| formula | space group | method | result |
|---|---|---|---|
| YZn12 | I4/mmm | r²SCAN | volume of the unit cell 392.6 Å³; number of atoms in the cell 26 |
| CsRbNaScF6 | No. 216 | GGA-PBEsol | volume of the unit cell (Z = 4) 656.4 Å³ |